When C8H9NS (P21/c) is calculated with r²SCAN+rVV10, the E_hull is 137 meV atom⁻¹, the cohesive energy of the solid is 4.83 eV per atom and the D_calc is 1.38 g cm⁻³.